{"compound": "CsCu₄S₃", "space_group": "P4/mmm", "method": "DFT-r2SCAN", "remark": "doubtful", "electron-phonon resistivity at 300 K [μΩ-cm]": 103.3}
{"compound": "MgHf₂C", "space_group": "R3̄m", "method": "PET-MAD-S 1.6 (machine-learned potential)", "C44 [GPa]": 36.86, "polycrystalline Poisson's ratio ν (Hill average)": 0.227, "polycrystalline longitudinal sound velocity [km s⁻¹]": 4.300, "isotropic aggregate V_S [km s⁻¹]": 2.555, "elastic Debye temperature θ_D [K]": 321.8}
{"compound": "Pd₃Bi₂S₂", "space_group": "C2/m", "system": "conduction electrons", "method": "r2SCAN + SOC", "remark": "The undoped crystal's own electrons and holes change the coefficient by 10 μV/K or more up to 10²¹ per cm³ at 300 K, up to 10²¹ at 600 K and up to 10²¹ at 900 K, and the second set's often at heavier doping and lower temperature too. Those values hang on the overlap, and on giving electrons and holes the same relaxation time. r2SCAN can close a real gap. HSE06 gives these bands no gap", "thermoelectric power at room temperature and a carrier density of 1e+18 cm⁻³ [μV K⁻¹]": -6, "thermoelectric power at room temperature and a carrier density of 1e+19 cm⁻³ [μV K⁻¹]": -6, "thermoelectric power at room temperature and a carrier density of 1e+20 cm⁻³ [μV K⁻¹]": -6, "thermoelectric power at room temperature and a carrier density of 1e+21 cm⁻³ [μV K⁻¹]": -2}
{"compound": "BaPt₄Ge", "space_group": "C2/m", "method": "DFT-r2SCAN", "average volume per atom [Å3/atom]": 20.1}
{"compound": "ErRh₃Be₂", "space_group": "Imma", "method": "DFT-PBEsol", "shear modulus μ [GPa]": 66, "elastic modulus [GPa]": 175}
{"compound": "ZnC4N6", "space_group": "Pnma", "method": "r2SCAN+rVV10", "number of electrons in occupied 3d states per Zn atom": 9.9, "zinc 3d band centre (filled states only, valence band top at zero) [eV]": -4.62, "number of electrons in occupied 2p states per C atom": 2.1, "carbon 2p band centre (filled states only, valence band top at zero) [eV]": -4.53, "number of electrons in occupied 2p states per N atom": 3.9, "nitrogen 2p band centre (filled states only, valence band top at zero) [eV]": -3.51}
{"compound": "Ba₆SrMg₂", "space_group": "C2/m", "method": "DFT-r2SCAN", "calculated E_gap [eV]": 0.00}
{"compound": "K₄Ti₄OI₁₂", "space_group": "Cm", "method": "DFT-HSE06", "calculated E_gap [eV]": 1.78}
{"compound": "TiMnCo₄", "space_group": "F4̄3m", "method": "DFT (LDA)", "remark": "doubtful: it includes the strain energy of another functional's geometry", "enthalpy of formation [eV per atom]": -0.08}
{"compound": "IrRh7", "space_group": "Fm-3m", "method": "DFT-HSE06", "density of states N(E) averaged over approximately E_F ± 0.2 eV [states/eV per atom]": 0.887, "Voigt–Reuss–Hill shear modulus [GPa]": 186.4, "Young's modulus (Voigt–Reuss–Hill average) [GPa]": 465.3, "C11 [GPa]": 505.1, "C12 [GPa]": 208.8, "C44 [GPa]": 217.4}
{"compound": "BaAu₂SnS₄", "space_group": "I222", "method": "r2SCAN+rVV10", "remark": "without LO-TO splitting", "highest-frequency Γ mode without LO–TO splitting [cm^-1]": 343}
{"compound": "CaZnCuGe₂", "space_group": "I4̄m2", "method": "SevenNet-0 (machine-learned potential)", "wavenumber of the lowest-lying optical phonon at the Brillouin zone centre (negative if imaginary) [cm^-1]": -38.10}